{"compound": "P-1 Fe3Al2Si3(001) on R-3m KSmS2(0001)", "method": "r²SCAN+rVV10 with HSE06 band edges", "remark": "4f levels left out", "valence offset (film less substrate) [eV]": 2.23, "conduction offset (film less substrate) [eV]": 0.14}
{"compound": "Mg3P2(110)/cubic HfO2(110) interface", "method": "r²SCAN+rVV10 with HSE06 band edges", "valence offset (film less substrate) [eV]": 2.56, "conduction offset (film less substrate) [eV]": -0.641}
{"compound": "KLaS2(10-11)/ZnGeP2(110) interface", "method": "r²SCAN+rVV10 with HSE06 band edges", "valence offset (film less substrate) [eV]": -1.57, "conduction offset (film less substrate) [eV]": 0.01}
{"compound": "BaSnO3(110)/LaLuO3(100) interface", "method": "r²SCAN+rVV10 with HSE06 band edges", "valence offset (film less substrate) [eV]": -0.30, "conduction offset (film less substrate) [eV]": -4.28}